Calculations on MoNiO4 [Cmcm, orthorhombic] (spin-parallel state) with N12 yield a total magnetic moment per atom of 0.33 μ_B/atom.
With DFT-r2SCAN, we obtain for V5Rh6Ga [Immm] a total magnetic moment per atom of 0.00 μ_B/atom.
Calculations on Pu2NaBr6 [R3, rhombohedral] with r2SCAN+U yield a total magnetic moment per atom of 1.22 μ_B/atom.
With DFT-r2SCAN, we obtain for HfCr2ScS6 [R3, rhombohedral] a total magnetic moment per atom of 0.70 μ_B/atom.